Task: estimate the r²SCAN result for the (11-20) surface of InAl3N4 in R3m (6.4 Å film).
Answer: surface electron affinity 3.75 eV

Q: What does HSE06 give for a (111) slab of NiS6F2 in C2/m (terminated by F (out of SF) over Ni, F (out of SF) and S, from the bulk band edges)?
A: The surface electron affinity is 4.03 eV.